{"compound": "monoclinic K2PbSc2O6", "space_group": "C2/m", "method": "HSE", "calculated Eg (direct) [eV]": 3.93, "calculated SOC-corrected band gap [eV]": 3.85, "calculated smallest direct gap including spin–orbit coupling (SOC) [eV]": 3.93}